Computed values

Calculations on Ga3Li (Pm-3m) with DFT-LDA yield a volume of 15.2 A^3/atom. Calculations on RaSeS (P-1) with r2SCAN+rVV10 yield a theoretical density of 5.57 g/cm³, a ΔE vs. competing phases of 18 meV atom⁻¹ and a cohesive energy of 4.05 eV/atom.